Simulation summary

crystal & space group & method & remark & result \\
\hline
RhGe13Si17P & Pm & r²SCAN & - & n(Si 3p) per atom summed over filled states 2.7; barycentre of the filled part of the Si 3p band referenced to the Fermi energy -4.14 eV; n(P 3p) per atom summed over filled states 3.5; barycentre of the filled part of the P 3p band referenced to the Fermi energy -4.43 eV \\
Ag2B & P-3m1, No. 164 & PET-OMat-S (machine-learned potential) & - & c11 146.9 GPa; c12 150.2 GPa; c13 68.69 GPa; c33 157.8 GPa; c44 20.17 GPa \\
Tl4Si5O12 & C2/c, No. 15 & HSE06 & - & calculated E_g (direct) 4.16 eV; calculated E_gap with SO coupling 4.01 eV; calculated lowest direct energy gap with spin–orbit effects 4.03 eV \\
LuYInGa & P4mm, No. 99 & rSCAN & doubtful & density of electronic states g(E) within roughly 0.2 eV on either side of the Fermi level 0.539 states/eV per atom; Fermi-surface average of v_F 4.790 10⁵ m/s \\